Computed values

Calculations on LaNiSi (space group I41md) with r²SCAN+rVV10 yield a magnetic moment per formula unit of 0.00 μB. Calculations on SbBrF2 (space group Cmc21) with r²SCAN+D4 yield a magnetic moment per formula unit of 0.00 μB. Calculations on CrTi2N3 (space group P4/nmm) with r²SCAN yield a magnetic moment per formula unit of 0.00 μB. Calculations on the iridium gallium phosphide Ir4Ga5P (space group Pna21) with GGA-PBEsol yield a magnetic moment per formula unit of 0.00 μB.